Simulation summary

Crystal & Symmetry & Functional & Result \\
\hline
Ga2TeS2 & I41md & r2SCANh, of the electrons alone, at long wavelengths & optical birefringence 0.076; index of refraction (n) 2.366 \\
Cs3ScAs2 & Ibam & r2SCAN+rVV10 shifted to the HSE06 gap & computed absorption edge offset above E$_g$ 0.43 eV; energy at which direct absorption first reaches 10 per micrometre 2.32 eV; absorption coefficient at 589 nm from direct transitions 3.0 per μm; ideal solar cell efficiency for a 0.5 μm thick absorber with direct absorption only 19.2 % \\